Calculated properties

When BeZnSe2 (space group P-4m2) is calculated with SOGGA, the calculated widest gap near the Fermi level is 2.266 eV and the calculated gap between filled and empty levels is 2.266 eV.